{"formula": "W2TaCN2", "sg": "Cm", "xc": "r2SCAN", "average nearest-neighbor distance at the 6-coordinate Ta site [Å]": 2.206}
{"formula": "indium tantalate (InTaO4)", "sg": "P21/c", "xc": "r2SCAN", "formation energy from the elements [eV/atom]": -2.6}